Calculations on tetragonal spinel CoMn$_{2}$O$_{4}$ (transition: Néel) with HSE06 fit to orders yield a paramagnetic Curie temperature θ$_{p}$ by energy-mapping analysis with HSE06 of -352 K.